Simulation summary

formula  space group  case  theory  remark  result
AsGa2InSb2  Pm  V_In⁰ (next to 1 As and 3 Sb), 24 atoms per supercell, pure elements as reference  BEEF-vdW  doubtful: it includes the strain energy of another functional's geometry  energy of formation 1.14 eV
RuSbU  P-62m  -  time-dependent r2SCAN  -  position of the main maximum of −Im(1/ε) in TD-DFT 17.8 eV
Al4Co3Ru  P4/mmm  -  r²SCAN  -  number of electrons in occupied 3d states per Co atom 8.1; EF-referenced center of mass of the occupied Co 3d partial DOS -1.84 eV; number of electrons in occupied 4d states per Ru atom 7.7; EF-referenced center of mass of the occupied Ru 4d partial DOS -2.30 eV; number of electrons in occupied 3p states per Al atom 2.2; EF-referenced center of mass of the occupied Al 3p partial DOS -4.15 eV
Co9Ta2Y  R-3m  -  r²SCAN  -  orbital-resolved DOS at EF for Y 4d (eV⁻¹ per Y atom) 0.54; orbital-resolved DOS at EF for Ta 5d (eV⁻¹ per Ta atom) 0.93; orbital-resolved DOS at EF for Co 3d (eV⁻¹ per Co atom) 1.07
BaO6Br2  C2/c  (010) surface, 8.1 Å film  optPBE-vdW  doubtful: it includes the strain energy of another functional's geometry  surface energy σ 0.41 J/m^2
Al2Mg3Se6  R3  -  r2SCAN+rVV10  -  average on-site force constant of Mg 105 N/m; average on-site force constant of Al 165 N/m; average on-site force constant of Se 125 N/m
ZnSnBi2  I-42d  -  PET-OMat-S (machine-learned potential)  -  average volume per atom 36.3 Å^3/atom
KSbS2  C2/c  -  r2SCAN, averaged at 300 K, over all directions  -  average hole effective mass 1.02 m₀
B4Mo2NbW  Amm2  -  r²SCAN  -  number of electrons in occupied 2p states per B atom 2.5; EF-referenced center of mass of the occupied B 2p partial DOS -5.40 eV
Re(0001)/Ta-terminated tungsten carbide-structured TaN(0001)  -  -  r2SCAN+rVV10  -  ideal work of separation 6.16 J/m^2; work of adhesion Wad (at most 2γ_metal) 6.16 J/m^2; contact angle θ 22.9 °; interlayer distance at the interface 2.35 Å
LaPd3Ga4  P4/mmm  -  r²SCAN  -  width of the hyperbolic region 0.00 eV; average imaginary part of the interband relative permittivity (800–2500 nm) 35
Al3AsNP  P3m1  -1% uniaxial deformation along [1-100]  r²SCAN  -  minimum optical phonon frequency ω_min at the Γ point (imaginary modes negative) 53.42 cm^-1